DFT results

PtAg2Hg2Cu3 (Pmmm)
functional: r²SCAN+SOC
remark: doubtful: it includes the strain energy of another functional's geometry
energy of formation: 0.05 eV/atom

AuCuAgSn (Ama2)
functional: DFT-r2SCAN
energy of formation: 0.02 eV/atom

Cr2(SO4)3 (R-3)
functional: DFT-r2SCAN
energy of formation: -1.73 eV/atom
observed: formation enthalpy -3025 kJ/mol, or -1.8442 eV/atom (298 K)

ordered In0.75Al0.25Sb (C2/c)
functional: DFT-PBEsol
energy of formation: 0.01 eV/atom

Tl2PdSe2 (Immm)
functional: AM05
remark: doubtful: it includes the strain energy of another functional's geometry
energy of formation: -0.35 eV/atom

CeBi2Cu2O4S2 (I4/mmm)
functional: DFT-r2SCAN
energy of formation: -1.56 eV/atom

Mn5V3 (Cmmm)
functional: DFT-r2SCAN
remark: doubtful
energy of formation: -0.18 eV/atom

ordered Sr0.75Ca0.25Cl2 (Pm-3m)
functional: rVV10
energy of formation: -2.73 eV/atom

La2SbO (P4/nmm)
functional: r²SCAN+rVV10
energy of formation: -2.37 eV/atom

MgIn2CdCl6 (R3)
functional: DFT (LDA)
energy of formation: -1.39 eV/atom

VZnGa2 (P4/mmm)
functional: DFT-PBEsol
energy of formation: -0.12 eV/atom

Rb3K2InCl6 (C2/m)
functional: r²SCAN+rVV10
energy of formation: -2.05 eV/atom

Ca4RhN (C2/c)
functional: DFT-r2SCAN
energy of formation: -0.52 eV/atom

Ge2S3 (Pnma)
functional: SevenNet-0 (machine-learned potential)
remark: doubtful: it includes the strain energy of another functional's geometry
energy of formation: -0.25 eV/atom

Sc2Mn2Si2C (I4/mmm)
functional: DFT-r2SCAN
energy of formation: -0.56 eV/atom

Cs3CdBr5 (I4/mcm)
functional: r²SCAN+rVV10
energy of formation: -1.74 eV/atom

NaCaRhH6 (F-43m)
functional: DFT-r2SCAN
energy of formation: -0.58 eV/atom

AlSbGa2Se4Te2 (R3m), 1 + 1 superlattice
functional: r²SCAN+D3(BJ)
energy of formation: -0.46 eV/atom

ordered Mg0.25Cd0.75HfN2 (C2)
functional: DFT-r2SCAN
energy of formation: -1.13 eV/atom

CaAu6Si2 (P4/mmm)
functional: DFT-r2SCAN
energy of formation: -0.32 eV/atom

C2H5N5 (P21/c)
functional: r²SCAN+rVV10
energy of formation: -0.02 eV/atom

AgH4WNTe4 (I-4)
functional: rev-vdW-DF2
energy of formation: -0.07 eV/atom

CuNi3O4 (Cmmm)
functional: r²SCAN+U
energy of formation: -1.09 eV/atom

AlBi3Mo4N12 (C2)
functional: PET-OMAD-S (machine-learned potential)
energy of formation: -0.12 eV/atom

Cs2Li4BiSb (Pmm2)
functional: DFT-r2SCAN
energy of formation: -0.67 eV/atom

Na2Zn3(SeO3)4 (C2/c)
functional: LAK
energy of formation: -1.38 eV/atom

C18H22N2O6 (C2)
functional: r²SCAN+rVV10
energy of formation: -0.28 eV/atom

Mg7Hg24RhSe32 (P-43m)
functional: r²SCAN+rVV10
energy of formation: -0.47 eV/atom

stannite Ag2ZnSiSe4
functional: r²SCAN+D3(BJ)-ATM
energy of formation: -0.42 eV/atom

HfRuTe (F-43m)
functional: PET-MAD-S 1.6 (machine-learned potential)
energy of formation: -0.68 eV/atom

Tl2HgSn3Br8 (R3m)
functional: r²SCAN+rVV10
energy of formation: -0.69 eV/atom

C15 TaV2 (Fd-3m)
functional: DFT-r2SCAN
remark: doubtful: it includes the strain energy of another functional's geometry
energy of formation: -0.11 eV/atom